Computed values

## ScMgRh4 in F-43m
r2SCAN results
states at the Fermi level: 0.62 per eV per atom

## CsErZnSe3 in Cmcm, nitrogen substitutional on selenium (N_Se), Wyckoff 4c, x = 0, y = 0.95, z = 0.25, in the chemical potential limit that most favors the defect
r2SCAN+rVV10 with HSE06 band edges results
remark: further charges may be stable
formation energy with Fermi level at valence band top (charge +1): 2.86 eV
formation energy with Fermi level at valence band top (charge 0): 2.26 eV
formation energy with Fermi level at valence band top (charge -1): 2.69 eV

## In3Ga2P4As in Imm2
r2SCAN-L results
volume: 24 Å³/atom

## Pt6ZnIn in P4/mmm
r2SCAN results
interband ε2 (0.5 eV): 29
interband ε2 (0.75 eV): 30
interband ε2 (1 eV): 31
interband ε2 (1.25 eV): 29
interband ε2 (1.5 eV): 29
interband ε2 (2 eV): 37

## BaSrSn6 in R-3m
r2SCAN results
volume: 31 Å³/atom

## AgIr(SO4)2 in C2/m, holes
r2SCAN + SOC results
Seebeck coefficient at 300 K (doping 1e+18 per cm³): 746 μV/K
Seebeck coefficient at 300 K (doping 1e+19 per cm³): 547 μV/K
Seebeck coefficient at 300 K (doping 1e+20 per cm³): 349 μV/K
Seebeck coefficient at 300 K (doping 1e+21 per cm³): 151 μV/K

## TaNiAl in Imma
r2SCAN results
states at the Fermi level: 0.62 per eV per atom

## Pb3SI3Br in P21/m, (1 0 -1) facet, terminated by I (out of PbIBr), with PbBr (out of PbIBr) and Pb beneath, from the bulk band edges
HSE06 results
surface electron affinity: 3.9 eV

## CsCa2Br5 in Immm
HSE06 results
theoretical least direct gap: 5.32 eV
theoretical band gap with spin-orbit coupling: 5.11 eV

## CaPtIn2 in Cmcm, (100) surface, ending in CaPtIn2 over CaPtIn2
r2SCAN results
tensile surface stress averaged over directions: 1.0 N/m

## Ba2Ni2CuN2 in Cmce, neutral nitrogen vacancy defect (Vac_N), nitrogen-rich environment
r2SCAN results
defect formation energy: 2.4 eV

## BI3 in P63/m
HSE06 results
theoretical least direct gap: 3.73 eV
theoretical band gap with spin-orbit coupling: 3.37 eV
theoretical least direct gap with spin-orbit coupling: 3.44 eV

## Mn2Co in I4/mmm
r2SCAN results
largest atomic moment: 3.40 μB
magnetisation: 0.00 T
size of the spin polarisation at Fermi level: 0.00 %
lead of parallel spins over the best other order: -182.9 meV per magnetic atom

## Ho3Os4Si13 in Pm-3n
r2SCAN results
volume: 17 Å³/atom

## ScAuAg in I4mm, uniaxial strain ∥ [110]: +2%
PBEsol results
lowest optical phonon at the zone centre (negative if imaginary): 103.0 cm⁻¹

## Ta3PtN in Cmcm
r2SCAN results
colour CIELAB (L*): 80
colour CIELAB (a*): -1
colour CIELAB (b*): 1
colour CIELAB (C*): 2

## CuMnVS4 in Imma
r2SCAN results
elastic constant (C44): 47.2 GPa
elastic constant (C55): 45.7 GPa
elastic constant (C66): 32.5 GPa

## Li2SrPbO4 in I-42m
HSE06 results
theoretical band gap: 3.1 eV

## Ag2MgGeTe4 in I-4
HSE06 results
theoretical least direct gap: 1.15 eV
density: 5.32 g/cm³
energy above competing phases: -4 meV/atom

## Mg2ZnO3 in P-3m1
full matrix elements in PBEsol, on HSE06's bands results
electron mobility from full matrix elements: 190 cm²/(V s)

## YIn(AsO4)2 in I-4m2
r2SCAN results
vibrational free energy (50 K): 72 meV/atom
vibrational free energy (100 K): 71 meV/atom
vibrational free energy (200 K): 62 meV/atom
vibrational free energy (298 K): 45 meV/atom
vibrational free energy (600 K): -40 meV/atom
vibrational free energy (1000 K): -208 meV/atom

## Au3SnP7 in P21/m, sulfur substitutional on phosphorus (S_P), Wyckoff position 4f (0.28, 0.09, 0.2), growth conditions most favorable for the defect
r2SCAN with HSE06 band edges results
formation energy with Fermi level at valence band top (charge +1): 1.16 eV
formation energy with Fermi level at valence band top (charge 0): 1.62 eV
formation energy with Fermi level at valence band top (charge -1): 2.47 eV

## ordered LaAs0.8P0.2 in R-3m
PBEsol results
volume: 28 Å³/atom

## Fe2Pt9In in P4/mmm
r2SCAN results
states at the Fermi level per eV per atom of its element (Fe 3d): 0.28
states at the Fermi level per eV per atom of its element (Pt 5d): 0.74
states at the Fermi level per eV per atom of its element (In 5s): 0.080
states at the Fermi level per eV per atom of its element (In 5p): 0.086